NiPt2Si2 [P-1] | r²SCAN | unit cell volume (Z = 1): 70.65 Å³
NbNiAs [Pnma, No. 62] | r²SCAN | cell volume: 169.6 Å³ | number of formula units Z: 4 | volume per atom: 14.13 Å³